Calculated properties

Crystal & Space group & Method & Result \\
\hline
Cu3Se2F2 & P21/c & r2SCAN meta-GGA & Cu 3d partial density of states at the Fermi level per eV per Cu atom 0.12; Se 4p partial density of states at the Fermi level per eV per Se atom 0.23; F 2p partial density of states at the Fermi level per eV per F atom 0.030 \\
tetragonal Fe3Ni intermetallic & P4/mmm, tetragonal & r2SCAN meta-GGA & Fe 3d partial density of states at the Fermi level per eV per Fe atom 0.60; Ni 3d partial density of states at the Fermi level per eV per Ni atom 0.32 \\
Cu3Au-type Pt3Zn & - & r2SCAN meta-GGA & Pt 5d partial density of states at the Fermi level per eV per Pt atom 0.91; Zn 3d partial density of states at the Fermi level per eV per Zn atom 0.025 \\
orthorhombic lanthanum yttrium rhodium boride LaYRh6B4 & Pmmm, orthorhombic & r2SCAN meta-GGA & La 5d partial density of states at the Fermi level per eV per La atom 0.31; La 4f partial density of states at the Fermi level per eV per La atom 0.074; Y 4d partial density of states at the Fermi level per eV per Y atom 0.34; Rh 4d partial density of states at the Fermi level per eV per Rh atom 0.42; B 2p partial density of states at the Fermi level per eV per B atom 0.27 \\